Simulation summary

According to PBE, orthorhombic K₄NiAs₂ [Cmcm] has a unit cell volume (28 atoms) of 918.4 Å³.
At the PBEsol level, tetragonal V₄Pd₅ [I4/mmm] shows a unit-cell volume (Z = 2) of 248.5 Å³.